| Compound | Symmetry | Functional | Remark | Result |
|---|---|---|---|---|
| zinc-blende Sn0.5Si0.5 | - | r2SCAN+rVV10 | - | unit cell volume (8 atoms) 215.8 Å³; volume per atom 26.97 Å³ |
| YPdAu4 | F-43m | r2SCAN | - | unit cell volume (Z = 4) 457.9 Å³; volume per atom 19.08 Å³ |
| Ti9V15O56 | R3 | r2SCAN+U | - | unit cell volume (hexagonal axes) 3799 Å³; number of formula units Z 3 |
| Ni4Al4SnSi | P3m1 | PBE | - | unit cell volume 142.6 Å³; number of formula units Z 1; volume per atom 14.26 Å³ |
| ZnCdS2O8 | Amm2 | PBEsol | - | unit cell volume 284.2 Å³; number of formula units Z 2; volume per atom 11.84 Å³ |
| CaAg2GeF8 | P2/m | r2SCAN | - | unit cell volume 177.0 Å³; number of formula units Z 1 |
| MgCd2Te3 | Pm | PBEsol | - | unit cell volume 406.9 Å³; number of atoms in the cell 12 |
| HfTi3N | C2/m | r2SCAN | - | unit cell volume (Z = 4) 310.4 Å³; volume per atom 15.52 Å³ |
| Ta8CoSi3 | P422 | r2SCAN | - | unit cell volume 190.7 Å³; number of atoms in the cell 12 |
| CaAgBr4 | I4/mcm | PBEsol | - | unit cell volume (24 atoms) 670.2 Å³ |
| W5Al2C3 | R-3m | PET-OMat-S (machine-learned potential) | - | unit cell volume (hexagonal axes, 30 atoms) 387.5 Å³ |
| Ca2V2O7 (calcium pyrovanadate) | C2/m | r2SCAN+D3(BJ)-ATM | - | unit cell volume 320.3 Å³; number of atoms in the cell 22 |
| InN | F-43m | SCAN+rVV10 | - | unit cell volume (Z = 4) 124.1 Å³ |
| CaCSbF | Pm | r2SCAN | - | unit cell volume (Z = 16) 1224 Å³; volume per atom 19.13 Å³ |
| Sc2TlB3 | P-6m2 | r2SCAN | - | unit cell volume (12 atoms) 162.7 Å³; volume per atom 13.56 Å³ |
| C9H18F3O3STe2 | P-1 | r2SCAN+rVV10 | - | unit cell volume (72 atoms) 738.7 Å³ |
| γ-Ba4Ta2O9 | P6_3/m | PET-OMAD-S (machine-learned potential) | - | unit cell volume (30 atoms) 526.3 Å³ |
| ordered CuIn0.5Ga0.5Te2 | I-42m | HSEsol | - | unit cell volume (16 atoms) 447.8 Å³ |
| ZrCuAg | I4mm | r2SCAN+SOC | - | unit cell volume (6 atoms) 102.4 Å³ |
| ScZrFeSiGe | Cm | MACE-MPA-0 (machine-learned potential) | - | unit cell volume (Z = 4) 330.3 Å³ |
| ordered Sc0.25In0.75N | Cm | PET-OMat-S+D3(BJ) (machine-learned potential) | - | unit cell volume 246.0 Å³; number of atoms in the cell 16 |
| CuCoNiAl | F-43m | PET-OMat-S (machine-learned potential) | not the ground state | unit cell volume 185.9 Å³; number of atoms in the cell 16; volume per atom 11.62 Å³ |
| Zn2SCl2 | P-3m1 | r2SCAN+D3(BJ) | - | unit cell volume (5 atoms) 94.96 Å³ |
| NiSi (nickel monosilicide) | P6_3/mmc | PBE | - | unit cell volume (4 atoms) 51.49 Å³ |